Computed values

r2SCAN+U run on Na2CoSi4O10 (space group P-1) finished: unit cell volume = 434.2 Å³, number of formula units Z = 2, volume per atom = 12.77 Å³
DFT (r2SCAN) run on Li(O2)4 (space group R-3m, rhombohedral) finished: unit cell volume (hexagonal axes, Z = 3) = 327.5 Å³
rVV10 run on SnSe (space group R-3m, rhombohedral) finished: unit cell volume (hexagonal axes, Z = 6) = 360.5 Å³
PBEsol+SOC run on stannite-type Cu2HgGeS4 finished: unit cell volume = 310.5 Å³, number of atoms in the cell = 16, volume per atom = 19.41 Å³
WC run on Au6In2Ag (space group C2/m, monoclinic) finished: unit cell volume (Z = 2) = 331.3 Å³
r2SCAN+rVV10 run on BeAl2S4 (space group Fd-3m) finished: unit cell volume = 914.5 Å³, number of formula units Z = 8
hybrid DFT (HSE06) run on Sc2O3 (space group P63/mmc, hexagonal) finished: unit cell volume = 122.1 Å³, number of formula units Z = 2
DFT (r2SCAN) run on Ni4Al (space group I4/m) finished: unit cell volume (Z = 2) = 109.0 Å³